Computed values

PET-OMAD-S (machine-learned potential) run on MgHg3STe3 (space group Pmm2) finished: cell volume V = 250.7 Å³, number of formula units Z = 1, volume per atom = 31.33 Å³
r²SCAN run on W2Ru7Co (space group No. 156) (remark: doubtful) finished: cell volume V (Z = 1) = 138.3 Å³, volume per atom = 13.83 Å³